Simulation summary

[r2SCAN+rVV10] SrB2H6 (R3m, No. 160): volume of the unit cell (hexagonal axes) = 274.3 Å³, number of atoms in the cell = 27, volume per atom = 10.16 Å³
[PET-OMAD-S (machine-learned potential)] MoRuAu (I4mm, No. 107): volume of the unit cell (6 atoms) = 92.10 Å³
[r2SCAN] B1 titanium monocarbide: volume of the unit cell = 81.34 Å³, number of atoms in the cell = 8
[r2SCAN] TaSbO4F2 (P-1, No. 2): volume of the unit cell (32 atoms) = 440.0 Å³